compound; space group; theory; result
La3PdSn3Ge2; P-62m; r2SCAN meta-GGA; "Pd–Sn nearest-neighbor distance 2.90 Å; Sn–Ge nearest-neighbor distance 3.00 Å; La–Pd nearest-neighbor distance 3.10 Å"
ZrCoGe2; P4/nmm; r2SCAN meta-GGA; "Co–Ge nearest-neighbor distance 2.36 Å; distance between nearest germanium atoms 2.68 Å; Zr–Ge nearest-neighbor distance 2.83 Å"
NpO2; Fm-3m; r2SCAN+U; Np–O nearest-neighbor distance 2.36 Å
Ca3Mg2Zn7; R-3m; r2SCAN meta-GGA; "distance between nearest zinc atoms 2.68 Å; Mg–Zn nearest-neighbor distance 2.77 Å; Ca–Zn nearest-neighbor distance 3.14 Å; Ca–Mg nearest-neighbor distance 3.22 Å"